Simulation summary

Crystal, Space group, Theory, Calculated absorption onset energy minus bandgap [eV], Optical absorption edge at 10 μm⁻¹ (direct transitions only) [eV], 589 nm absorption coefficient due to k-conserving transitions [per μm], η_max of an ideal 0.5 μm thick solar cell (direct transitions only) [%]
orthorhombic Mn2O3F, Amm2, r2SCAN+U shifted to the HSE06 gap, 0.63, 2.39, 0.00, 10.7
rhombohedral Na3Tl3PdO8, R-3m, r2SCAN shifted to the HSE06 gap, 0.78, 3.70, 0.00, 5.0
trigonal RbAgTcCl6, P-31c, r2SCAN+rVV10 shifted to the HSE06 gap, 0.00, 2.75, 0.00, 7.8
rhombohedral CsAtO3, R3m, r2SCAN shifted to the HSE06 gap + SOC, 0.00, 3.28, 0.00, 15.1
monoclinic Na3RuCl7, Cm, r2SCAN+rVV10 shifted to the HSE06 gap, 0.14, 1.94, 0.13, 12.2
monoclinic La2SnI8, C2/m, r2SCAN+rVV10 shifted to the HSE06 gap, 0.39, 2.98, 0.00, 6.6
Y2ZnTe4, Pnma, r2SCAN+rVV10 shifted to the HSE06 gap, 0.61, 2.64, 0.39, 14.3